Simulation summary

Task: estimate the GGA-PBEsol result for ordered Mg<sub>0.75</sub>Cd<sub>0.25</sub>O (space group Pmmm).
Answer: lowest optical-branch frequency at the BZ center (negative for an imaginary mode) 115.2 1/cm, κ<sub>l</sub>,avg (300 K) 7.923 W m-1 K-1 and average κ<sub>L</sub> at room temperature (isotopically pure) 8.055 W m-1 K-1

Task: estimate the HSE12s result for Ti<sub>2</sub>NbGe (space group P2<sub>1</sub>/m).
Answer: calculated bandgap energy 0.00 eV

Task: estimate the r²SCAN result for Ca<sub>4</sub>ZnIn<sub>2</sub> (space group R-3m).
Answer: CIE L* 77, a* (CIELAB colour) -2, CIELAB b* -2 and chroma in the CIE L*a*b* colour space 3

Task: estimate the HSE result for HoPS<sub>4</sub> (space group I4<sub>1</sub>/acd) (remark: 4f levels left out).
Answer: calculated bandgap energy 3.20 eV

Task: estimate the r²SCAN result for BaPdAs<sub>2</sub> (space group Cmcm).
Answer: absorption cross section per particle volume (C<sub>abs</sub>/V) for a small sphere immersed in water, 400 to 700 nm 24 μm²/μm³ and absorption cross section per particle volume (C<sub>abs</sub>/V) for a small sphere immersed in water, 700 to 1350 nm 7.0 μm²/μm³

Q: What does r2SCAN+U and HSE06 give for MnSn(PO<sub>4</sub>)<sub>2</sub> (space group P2<sub>1</sub>/m)?
A: The electronic dielectric constant is 2.88, the lattice contribution to the static dielectric constant is 4.19, the index of refraction is 1.70, the optical birefringence is 0.034, the reflectance R (hν < E<sub>g</sub>) is 0.067 and the electronic polarisability is 13.6 Å³ per formula unit.

Q: What does r²SCAN give for Sr<sub>4</sub>CaSi<sub>2</sub> (space group P2<sub>1</sub>/m)?
A: The calculated density is 3.02 g/cm^3, the energy above the lowest-energy combination of other phases is 31 meV per atom, the cohesion energy is 3.06 eV atom⁻¹ and the total DOS at the Fermi energy is 0.13 per eV per atom.

Q: What does r²SCAN give for Pb substituting for Sn in Ag5Sn (space group R32) (12.5% Pb)?
A: The lattice parameter along the a axis is 5.123 Å, the unit-cell edge length c is 14.52 Å, the average nearest-neighbor distance at the 12-coordinate dopant site is 3.000 Å and the atomic volume change ΔΩ/Ω<sub>0</sub> is 0.577 %.

Task: estimate the r2SCAN+rVV10 result for C7H14N4O5S (space group P1).
Answer: convex hull distance ΔE<sub>hull</sub> 248 meV per atom, cohesion energy 4.35 eV atom⁻¹ and calculated density 1.72 g/cm^3

Task: estimate the r2SCAN+U+rVV10 result for MgV<sub>6</sub>O<sub>5</sub>F<sub>19</sub> (space group P1).
Answer: max. atomic-sphere spin moment m<sub>s</sub> 0.78 μ_B

Q: What does r²SCAN give for Cs2AmTe3O12 (space group R-3m)?
A: The abs(m<sub>spin</sub>) on Am (SOC) is 4.39 μ_B.

Task: estimate the r2SCAN with HSE06 band edges result for Mg incorporated on the Al sublattice in CuPt-ordered Ga<sub>0.5</sub>Al<sub>0.5</sub>As (growth conditions most conducive to defect formation).
Answer: defect formation energy at the valence band maximum (q = 0) 1.22 eV and defect formation energy at the valence band maximum (q = -1) 1.26 eV

Q: What does r²SCAN give for one boron and one germanium atom with their lattice sites swapped in V<sub>5</sub>Ge<sub>3</sub>B (space group P6<sub>3</sub>/mcm) (charge: 0)?
A: The formation energy of a close antisite pair is 2.99 eV.

Task: estimate the r2SCAN+SOC result for Bi substituting for Mg in AlB2-type MgB2 (space group P6/mmm) (6.25% Bi).
Answer: mean density of states in a window of roughly ±0.4 eV centred on E<sub>F</sub> 0.202 states/eV per atom

Q: What does r²SCAN give for Y<sub>6</sub>N<sub>5</sub>F (space group C2/m)?
A: The shear elastic modulus is 107 GPa, the tensile modulus is 260 GPa, the Poisson ratio is 0.21, the calculated density is 5.86 g/cm^3, the modulus of hydrostatic compression is 150 GPa and the universal anisotropic index is 0.02.

Task: estimate the r²SCAN result for ordered Sc<sub>0.5</sub>Al<sub>0.5</sub>N (space group P-4m2) ((001) plane strained biaxially by -2%).
Answer: calculated bandgap energy 2.56 eV

Q: What does HSE give for a defect pair of Ga incorporated on the Al sublattice and the N self-interstitial in 2H-AlN?
A: The transition level ε(3+/2+) measured from the VBM is 0.21 eV, the transition level ε(3+/2+) measured down from the CBM is 5.39 eV, the transition level ε(2+/1+) measured from the VBM is 0.71 eV, the transition level ε(2+/1+) measured down from the CBM is 4.88 eV, the transition level ε(1+/0) measured from the VBM is 2.29 eV and the transition level ε(1+/0) measured down from the CBM is 3.31 eV.

Task: estimate the r²SCAN result for KAmHP<sub>3</sub>O<sub>10</sub> (space group P-1).
Answer: VBM offset between the two spin channels 2.05 eV and energy of the other spin channel's band edge above the conduction band minimum 2.59 eV

Task: estimate the r²SCAN result for the neutral Mg vacancy in CaMgZnF<sub>6</sub> (space group P-31c) (Mg-rich conditions).
Answer: defect formation energy without geometry optimisation 13.69 eV and variation of the total magnetic moment 2 μ_B

Q: What does r²SCAN give for TaCoRh (space group P6<sub>3</sub>/mmc)?
A: The DOS(E<sub>F</sub>) is 0.48 per eV per atom.

Task: estimate the r²SCAN result for Ag<sub>9</sub>ZnIn<sub>2</sub> (space group P4/mmm).
Answer: lattice parameter along the a axis 4.153 Å and unit-cell edge length c 12.33 Å

Q: What does r²SCAN give for BaAg<sub>6</sub>O<sub>4</sub> (space group Pnna)?
A: The shear elastic modulus is 12.3 GPa, the tensile modulus is 34.6 GPa, the Poisson ratio is 0.40, the calculated density is 7.30 g/cm^3, the modulus of hydrostatic compression is 58.9 GPa and the universal anisotropic index is 0.19.

Task: estimate the r²SCAN result for Ca2AgGa6 (space group C2/m).
Answer: single-crystal elastic constant C11 97.1 GPa, single-crystal elastic constant C12 29.6 GPa, single-crystal elastic constant C13 46.6 GPa, single-crystal elastic constant C22 101 GPa, single-crystal elastic constant C23 50.8 GPa and single-crystal elastic constant C33 96.6 GPa

Task: estimate the r²SCAN result for Zr<sub>4</sub>O (space group Cmce).
Answer: ε″ (interband, 0.5 eV) 48, ε″ (interband, 0.75 eV) 39, ε″ (interband, 1 eV) 36, ε″ (interband, 1.25 eV) 31, ε″ (interband, 1.5 eV) 27 and ε″ (interband, 2 eV) 26